crystal  symmetry  system  method  remark  result
Ca2PBr  R-3m  -  r2SCAN+rVV10  -  density 2.98 g/cm³; cohesive energy per atom 4.17 eV/atom
sinoite (Si2N2O)  -  aluminum-on-silicon substitution paired with a vacant oxygen site  r2SCAN  -  metastable (+/0) CTL above the VBM 1.38 eV; metastable (0/-) CTL above the VBM 1.50 eV
MgCdS2  R3m  -  r2SCAN  doubtful  lattice thermal conductivity in the c direction at 300 K 9.106 W/m-K
a-Al0.79La0.16Ti0.05Ox  -  -  r2SCAN+rVV10  a learned potential made the glass; this method failed its lab check; its conductivities tend to be low  Allen-Feldman thermal conductivity at 300 K 1.15 W/m-K; 300 K thermal diffusivity 0.480 mm²/s
LaMn3O4  Pm-3n  -  HSEsol  without LO-TO splitting  highest Γ-point phonon frequency 463 cm^-1
PdSiS4  C2/m  -  rVV10  -  softest optical mode frequency at q = 0 (negative if unstable) 160.2 cm^-1
Sc6RhAs2  P-62m  -  r2SCAN  -  density of states at the Fermi level 0.50 per eV per atom
Gd5CuBi3  P63/mcm  -  r2SCAN+rVV10  -  density of states at the Fermi level 0.36 per eV per atom
beta-Ga2O3  C2/m  C on O's site next to Cl on O's site  HSE06  -  binding energy E_b for E_F = E_v + E_g/2 (energy released on pairing) -0.65 eV; binding energy E_b for n-type limit, E_F = E_c (energy released on pairing) 1.39 eV; binding energy E_b for neutral pair from neutral constituents (energy released on pairing) 0.65 eV
SrAu2SiTe4  I222  -  r2SCAN+rVV10  -  valence-band separation E_v1 − E_v2 0.81 eV
Li6Fe2O7  P-1  -  r2SCAN+U  -  average volume per atom 9.0 Å3/atom
TiTaWMo  Pmmm  -  HSE06  -  average volume per atom 16.2 Å3/atom
FePdAs  P21/m  -  r2SCAN+SOC  -  magneto-crystalline anisotropy energy density K_MCA 0.61 MJ/m³; magnetocrystalline anisotropy energy 0.17 meV per magnetic atom
Pb5SSe2Te2  Immm  (010) facet, 9.3 Å thick film  r2SCAN  -  calculated band gap 0.85 eV
GaAsO4  Cmmm  -  SevenNet-0 (machine-learned potential)  without LO-TO splitting  highest Γ-point phonon frequency 791 cm^-1
ZrVCl6  P-31c  -  r2SCAN+D3  -  magnetic moment 0.00 μB/atom
Tl2CS3  C2/c  -  r2SCAN+rVV10  -  effective hole mass along a direction tilted 17° from the normal to the a–b plane 1.1 m₀; b-axis hole mass m_h,b 1.2 m₀; hole effective mass m_h* at 17° from [100] 2.2 m₀
Pb2CdSeTe2  Imm2  (010) facet, 12.4 Å thick film  HSE06  -  surface electron affinity 3.91 eV
LaScRuO6  P312  -  r2SCAN  -  Pugh's ratio B/G 2.87; compressional wave velocity 6.22 km/s; transverse elastic wave velocity v_t 3.03 km/s; average sound velocity 3.41 km/s; T_D 423 K; κ_min 1.2 W/m-K
MgCuAuIn  F-43m  -  r2SCAN  metallic, and in good metals electrons carry most of the heat  Pugh's ratio B/G 4.53; compressional wave velocity 3.62 km/s; transverse elastic wave velocity v_t 1.50 km/s; average sound velocity 1.69 km/s; T_D 195 K; κ_min 0.55 W/m-K
ScAl2Ge  I4/mmm  -  r2SCAN+rVV10  -  formation enthalpy -0.45 eV/atom
cubic In2O3  -  molybdenum-on-indium substitution paired with a tin-on-indium substitution  HSE06  -  binding energy E_b for Mo_{In}^{3+} + Sn_{In}^{+} ⇌ (Mo_{In}–Sn_{In})^{4+} (energy released on pairing) -1.01 eV; binding energy E_b for Mo_{In}^{2+} + Sn_{In}^{+} ⇌ (Mo_{In}–Sn_{In})^{3+} (energy released on pairing) -0.66 eV; binding energy E_b for Mo_{In}^{+} + Sn_{In}^{+} ⇌ (Mo_{In}–Sn_{In})^{2+} (energy released on pairing) -0.39 eV
BaPt2InSn  P21/m  (001) facet, Ba termination above Pt  r2SCAN  -  WF 1.73 eV
HfMn2B4  Immm  -  r2SCAN  -  average volume per atom 9.2 Å3/atom
Li2MnSiO4  Pmn21  -  r2SCAN+U  -  upper-bound estimate of the polarization reversal barrier E_b 160 meV atom⁻¹; upper limit on the depth of the polar energy well 160 meV atom⁻¹; excess energy of the non-polar reference phase over the polar crystal 160 meV atom⁻¹
CuBeGaSe3  Cm  compare: mixture  PBEsol  -  PBEsol equilibrium volume 19.82 Å3/atom; PBEsol formation enthalpy ΔH_f at 0 K -0.546 eV/atom
Nb6C2ON3  Cm  -1.2% biaxial strain in the (001) plane  MS-PBEl  -  near-Fermi-level density of states (DOS, window half-width ≈ 0.4 eV) 0.149 states/eV per atom
AlSb(110) (F-43m)/Ba2CaWO6(112) (I4/m) heterointerface  -  -  r2SCAN+rVV10 with HSE06 band edges  -  E_v(film) - E_v(substrate) 3.42 eV; E_c(film) - E_c(substrate) 0.728 eV
GdRuSi  P4/nmm  -  r2SCAN  -  Gd 5d partial density of states at the Fermi level per eV per Gd atom 0.66; Gd 4f partial density of states at the Fermi level per eV per Gd atom 0.022; Ru 4d partial density of states at the Fermi level per eV per Ru atom 0.38; Si 3p partial density of states at the Fermi level per eV per Si atom 0.23
In(001) (I4/mmm)/DyNiSb(110) (F-43m) interface  -  -  r2SCAN+rVV10  -  shortest distance across the interface 2.64 Å; interface dipole potential 0.458 eV
C2/m MgV2O6(001) on F-43m InP(110)  -  -  r2SCAN+rVV10  -  W_sep 0.196 J m⁻²; shortest distance across the interface 1.67 Å; interface dipole potential 0.354 eV
YAg2Ga2  I4/mmm  -  r2SCAN  -  avg. Bader vol. (Y) 17.2 Å3; avg. Bader vol. (Ag) 20.9 Å3; avg. Bader vol. (Ga) 19.3 Å3